At the hybrid DFT (HSE06) level, Ga3Al2As3P2 (Cm) shows a minimum first-shell distance around Ga of 2.370 angstrom and a maximum first-shell Ga–neighbour separation r_max of 2.461 angstrom.